Computed values

Q: What does DFT-HSE06 give for LaGdCu2O4 in P-3m1, trigonal?
A: The theoretical band gap Eg is 3.86 eV.

Q: What does DFT-HSE06 give for Cd3In2Se3S3 in R3, rhombohedral?
A: The theoretical band gap Eg is 1.86 eV.

Task: estimate the DFT-HSE06 result for Cs3Hg2SnBi in P21/m, monoclinic.
Answer: theoretical band gap Eg 0.89 eV

Q: What does an optimally tuned hybrid with spin-orbit coupling give for Cs2RbGaOS2 in P21/c?
A: The theoretical band gap Eg is 4.94 eV.

Task: estimate the DFT-HSE06 result for CoNiCuAl2 in P3m1, trigonal ([0001]–[1-100] shear strain: +1.5%).
Answer: theoretical band gap Eg 0.00 eV

Task: estimate the HSE06+D3 result for CuAlTe2 in I-42d.
Answer: theoretical band gap Eg 2.26 eV
Experimentally, it has a band gap of 2.06 eV.

Q: What does DFT-HSE06 give for FeUO4 in Pbcn, orthorhombic?
A: The theoretical band gap Eg is 3.15 eV.

Q: What does DD-r2SCANH give for Al12O17 in Cmcm, orthorhombic?
A: The theoretical band gap Eg is 4.34 eV.

Task: estimate the DFT-r2SCAN result for SrPdSnGe2 in I4mm.
Answer: theoretical band gap Eg 0.00 eV

Task: estimate the BEEF-vdW result for LaAgSb in P63/mmc.
Answer: theoretical band gap Eg 0.00 eV

Task: estimate the GLLB-SC result for TiSi2C3 in P63mc.
Answer: theoretical band gap Eg 1.97 eV

Task: estimate the DFT-HSE06 result for C24H14O4 in P-1.
Answer: theoretical band gap Eg 3.47 eV